DFT results

1. HgMn3STe3 (space group Amm2, #38), on the lattice of HgZn3STe3: AM05 net spin moment 1.8 μ_B/atom
2. InSbS (space group Cm, #8), at 300 K: r²SCAN+rVV10 lattice contribution to the thermal conductivity along a within one grain of size 100 nm 1.9 W/m-K, intragrain lattice thermal conductivity along b for a grain size of 100 nm 4.1 W/m-K, lattice thermal conductivity along the c axis within a single 100 nm grain 1.1 W/m-K
3. Ba2MgO3 (space group C2/c), (10-1) surface: r2SCAN γ_surf 0.7 J/m2
4. Ag2BiSbSe4 (space group Imma, #74), substitutional tellurium on the antimony site: r²SCAN with HSE06 band edges (remark: further charges may be stable) ε(+1/0) − Ev 0.41 eV, Ec − ε(+1/0) 0.25 eV
5. TmRh2Ge2 (space group I4/mmm, #139): r2SCAN number of electrons in occupied 5d states per Tm atom 2.0, thulium 5d band centre (filled states only, Fermi level at zero) -3.06 eV, number of electrons in occupied 4d states per Rh atom 8.4, rhodium 4d band centre (filled states only, Fermi level at zero) -3.22 eV, number of electrons in occupied 4s states per Ge atom 1.3, germanium 4s band centre (filled states only, Fermi level at zero) -9.84 eV
6. skutterudite NdOs4Sb12, neutral vacancy on the neodymium sublattice, Nd-rich: r2SCAN formation energy before relaxation 4.19 eV, change in total magnetization ΔM (4f moments not counted) 0.0 μ_B
7. InSnSb (space group P3m1, #156): PBEsol lowest q = 0 optical phonon frequency ν_opt (minus sign if imaginary) 84.90 1/cm
8. Lu2O2(CO3) (space group Cmcm, #63): r2SCAN modulus of rigidity (G) 59 GPa, modulus of elasticity 156 GPa
9. ScTaIr2Sb2 (space group Pmn2_1, #31), conduction-band electrons: r²SCAN + spin-orbit coupling (remark: The undoped crystal's own electrons and holes change the coefficient by 10 μV/K or more up to 10¹⁹ per cm³ at 900 K, and the second set's often at heavier doping and lower temperature too. Those values hang on the gap, and on giving electrons and holes the same relaxation time. HSE06 gives these bands a gap of 1.12 eV) peak relaxation-time-normalized power factor at room temperature with S at least 100 μV K⁻¹ in absolute value 3.5 ×10¹⁰ W/(m K² s)
10. SrCaAgAu (space group F-43m, #216): r2SCAN wavelength of the reflectance dip 620 nm, R at the reflectance dip 37 %
11. La3Rh2Zn9 (space group Immm, #71): r2SCAN hyperbolic bandwidth 0.00 eV, average interband contribution to Im(ε) in the 800–2500 nm range 52
12. LiSiF5 (space group C2/c): r²SCAN shifted to the HSE06 gap n(0) 1.32, ion-clamped dielectric constant 1.73, n(589 nm) 1.32, Δn (long-wavelength limit) 0.004, birefringence (λ = 589 nm) 0.004, Abbe number 150
13. Hf6FeZn5 (space group Immm, #71): r2SCAN net spin moment 0.0 μ_B/atom
14. Cu4ZnAl (space group C2/m, #12), +1.5% biaxial strain in the (100) plane, other dimensions held: LDA density of electronic states g(E) within roughly 0.2 eV on either side of the Fermi level 0.272 states/eV per atom
15. HfPt2Ag (space group P4/mmm, #123): r2SCAN ρλ product along the least favorable axis 30.4 ×10⁻¹⁶ Ω m²
16. ordered Ga0.75Al0.25Sb (space group P-43m, #215), substitutional chromium on the gallium site: r²SCAN+rVV10 with HSE06 band edges no-phonon line energy for electron trapping by the defect in charge state 0 0.73 eV, Franck-Condon shift dFC for capture of an electron by a center of charge 0 0.11 eV, average phonon energy for electron capture in charge state 0 18 meV, lower bound on the Huang–Rhys factor S for electron capture in charge state 0 6.1, classical ΔEb for nonradiative electron capture at charge 0 0.89 eV, photoluminescence peak energy for radiative recombination of a conduction-band electron with the defect in charge state 0 0.62 eV
17. non-crystalline Ta0.84Si0.16O2.42: r²SCAN+rVV10 (remark: a learned potential made the glass; this method failed its lab check; its conductivities tend to be low) Allen-Feldman thermal conductivity at 600 K 0.738 W/m-K
18. FrCuAlF6 (space group Imma, #74): r2SCAN ΔE_hull 0.0 meV atom⁻¹, density 5.42 g/cc, SOC-corrected formation energy -3.054 eV atom⁻¹
19. Na2InAsTe4 (space group P2/m, #10): r2SCAN non-SOC r2SCAN band gap 0.31 eV
20. WO3 (space group P-42_1m, #113), substitutional fluorine on the oxygen site, site 4e at 0.24 0.74 0.51: r²SCAN with HSE06 band edges (remark: further charges may be stable; The perfect crystal gains by a distortion that a defect or a carrier set off in another calculation, so it is probably unstable at 0 K, and these numbers are for the undistorted form; Its formation energy is below zero at every Fermi level, so either the crystal takes up this defect in bulk, or a competing phase that would limit it isn't listed) Ec − ε(+1/0) 0.01 eV
21. CdTe (space group F-43m, #216), diffusion of cadmium-site nickel via cadmium vacancies, zinc-blende, doubly negative, unpaired electrons: 2: r2SCAN Em (3D) 1.16 eV, energy of the highest saddle point for an impurity jump 1.16 eV
22. BePt2S3 (space group I-4m2, #119): HSE06 net spin moment 0.0 μ_B/atom
23. Ba2MgC6O6N6 (space group R-3, #148), substitutional potassium on the barium site, in equilibrium with the phases into which the crystal would decompose: r²SCAN with HSE06 band edges (remark: further charges may be stable) energy of formation for net charge 0 with the electron chemical potential at the VBM 2.41 eV, energy of formation for net charge -1 with the electron chemical potential at the VBM 3.67 eV
24. Y5SiSe4 (space group I4/m, #87): r2SCAN hyperbolic bandwidth 0.00 eV, average interband contribution to Im(ε) in the 800–2500 nm range 4.6